Within r²SCAN+rVV10, titanium ditelluride (0001) on ScPtSb(110) is found to have a shortest nearest-neighbour distance across the interface of 2.83 angstrom and a potential step due to the interface dipole of 0.75 eV.

tantalum nitride (10-10) [P-62m] on strontium orthovanadate (01-15) was studied in r²SCAN+rVV10, where its shortest nearest-neighbour distance across the interface equals 1.98 angstrom.

LiGa(111) on potassium telluride (111) was studied in r²SCAN+rVV10, where its shortest nearest-neighbour distance across the interface equals 2.70 angstrom and its potential step due to the interface dipole equals 1.11 eV.

Within r²SCAN+rVV10, CuRhO2(10-14) on silicon(110), lattice match 2 is found to have a shortest nearest-neighbour distance across the interface of 1.65 angstrom.

niobium arsenide (103) on beryllium telluride (110) was studied in r²SCAN+rVV10, where its shortest nearest-neighbour distance across the interface equals 2.25 angstrom and its potential step due to the interface dipole equals 0.324 eV.

diplatinum silicide (112) on calcium hydride bromide (001) was studied in r²SCAN+rVV10, where its shortest nearest-neighbour distance across the interface equals 3.28 angstrom and its potential step due to the interface dipole equals 0.59 eV.

Within r²SCAN+rVV10, Si3Ge(210) [diamond structure (310)] on magnesium molybdate (110) is found to have a shortest nearest-neighbour distance across the interface of 1.71 angstrom.

Within r²SCAN+rVV10, Pd7Se4(010) on TiPtGe(110) is found to have a shortest nearest-neighbour distance across the interface of 2.37 angstrom and a potential step due to the interface dipole of 0.938 eV.

Fm-3m YSe(100) on I41md NbAs(001) was studied in r²SCAN+rVV10, where its shortest nearest-neighbour distance across the interface equals 2.57 angstrom.

bismuth(01-12) on calcium sulfate (001) was studied in r²SCAN+rVV10, where its shortest nearest-neighbour distance across the interface equals 3.05 angstrom and its potential step due to the interface dipole equals 0.0277 eV.

HfIr3(100) on barium tritelluride (001) was studied in r²SCAN+rVV10, where its shortest nearest-neighbour distance across the interface equals 2.59 angstrom and its potential step due to the interface dipole equals 0.08 eV.

Within r²SCAN+rVV10, Co2MnSi(211) on yttrium orthosilicate (11-1) is found to have a shortest nearest-neighbour distance across the interface of 1.97 angstrom and a potential step due to the interface dipole of 1.46 eV.

Within r²SCAN+rVV10, P63/mmc Lu(10-10) on Pnma MoO3(100) is found to have a shortest nearest-neighbour distance across the interface of 2.06 angstrom and a potential step due to the interface dipole of -2.91 eV.

AuSn4(010) on calcium sulfide (100) was studied in r²SCAN+rVV10, where its shortest nearest-neighbour distance across the interface equals 2.51 angstrom and its potential step due to the interface dipole equals 1.04 eV.

Within r²SCAN+rVV10, nickel disilicide (110) on V2Se9(110) is found to have a shortest nearest-neighbour distance across the interface of 2.28 angstrom and a potential step due to the interface dipole of 0.00612 eV.

Ti2InN(10-10) on Ag2GeS3(100) was studied in r²SCAN+rVV10, where its shortest nearest-neighbour distance across the interface equals 2.40 angstrom and its potential step due to the interface dipole equals -0.97 eV.

niobium-tin(100) on strontium oxide (100) was studied in r²SCAN+rVV10, where its shortest nearest-neighbour distance across the interface equals 2.03 angstrom and its potential step due to the interface dipole equals 2.50 eV.

Within r²SCAN+rVV10, α-W(100) on lead chlorofluoride (001) is found to have a shortest nearest-neighbour distance across the interface of 2.46 angstrom and a potential step due to the interface dipole of -0.76 eV.

rhombohedral lanthanum aluminate (01-12) on Si3Ge(110) [diamond structure (100)], lattice match 3 was studied in r²SCAN+rVV10, where its shortest nearest-neighbour distance across the interface equals 1.64 angstrom.

nickel diantimonide (010) on 4H silicon carbide (11-20) was studied in r²SCAN+rVV10, where its shortest nearest-neighbour distance across the interface equals 2.03 angstrom and its potential step due to the interface dipole equals -0.58 eV.

P3121 AlAsO4(10-12) on R-3c Al2O3(01-12), fit 3 was studied in r²SCAN+rVV10, where its shortest nearest-neighbour distance across the interface equals 1.75 angstrom.

HfSiS(001) on bismuth orthosilicate (100) was studied in r²SCAN+rVV10, where its shortest nearest-neighbour distance across the interface equals 1.98 angstrom.

Within r²SCAN+rVV10, Pm-3m YZn(100) on Pca21 ZrO2(100) is found to have a shortest nearest-neighbour distance across the interface of 2.24 angstrom and a potential step due to the interface dipole of -0.83 eV.

Within r²SCAN+rVV10, titanium monosilicide (210) on lead selenide (100) is found to have a shortest nearest-neighbour distance across the interface of 2.40 angstrom.